Calculated properties

r²SCAN+rVV10 gives triclinic yttrium silver tantalum telluride (YAgTa$_{2}$Te$_{6}$) (P$\bar{1}$) a formation energy of -0.64 eV/atom.

r²SCAN+rVV10 gives a-Si$_{0.95}$Mg$_{0.05}$O$_{1.593}$N$_{0.238}$ (remark: a learned potential made the glass; the cells have voids; this method failed its lab check; its conductivities tend to be low) a Allen-Feldman thermal conductivity at 300 K of 0.975 W/(m K) and a thermal diffusivity at 300 K of 0.546 mm²/s.

r²SCAN+rVV10 with HSE06 band edges predicts that cubic ZrN (100) on top of cubic CaTe (100) (remark: this method failed a lab check: a barrier's change between two metals on one substrate) has an electron barrier of 0.04 eV and a hole barrier of 1.98 eV.

r2SCAN meta-GGA predicts that antiperovskite Ca$_{3}$BiN (Pm$\bar{3}$m) has a rms displacement along one axis at 0 K (Ca) of 0.052 Å, a rms displacement along one axis at 0 K (Bi) of 0.034 Å and a rms displacement along one axis at 0 K (N) of 0.060 Å.

r²SCAN+D3(BJ)+SOC gives a freestanding sheet of monoclinic indium bismuth sulfide (InBiS) (C2/m) (1 ML) a cleavage energy of 0.35 J/m2.

r2SCAN meta-GGA gives MnRh2Zn (P4/mmm) a states at the Fermi level of 0.57 per eV per atom.

r2SCAN meta-GGA gives SrZrN2 (I41/amd) an energy above hull of 212 meV/atom, a cohesive energy of 5.62 eV/atom and a density of 5.82 g/cm³.

r2SCAN meta-GGA gives NdPtSb (P63mc) a formation energy of -1.26 eV/atom.

optB88-vdW gives monoclinic Ti-Ta-Nb compound Ti$_{2}$TaNb (P2$_{1}$/m) ((2+2) SL) (remark: doubtful: it includes the strain energy of another functional's geometry) a formation energy of 0.05 eV/atom.

r2SCAN meta-GGA gives the (101) face of tetragonal PdSi$_{3}$P$_{4}$ (I$\bar{4}$2m) (outermost layer a half-occupied layer of Pd, subsurface P) a filled surface states above valence top of 0.54 eV and a tensile surface stress averaged over directions of -0.1 N/m.

r²SCAN+rVV10 predicts that monoclinic barium strontium lanthanum selenide (Ba$_{2}$SrLaSe$_{4}$) (P2/m) has a nearest neighbours (La–Se) of 3.07 Å, a nearest neighbours (Sr–Se) of 3.11 Å and a nearest neighbours (Ba–Se) of 3.25 Å.

r²SCAN+rVV10 predicts that rhombohedral cesium lanthanum zirconium selenide (Cs$_{3}$La$_{3}$ZrSe$_{8}$) (R$\bar{3}$m) has an energy above hull of 35 meV/atom, a cohesive energy of 4.81 eV/atom and a density of 4.70 g/cm³.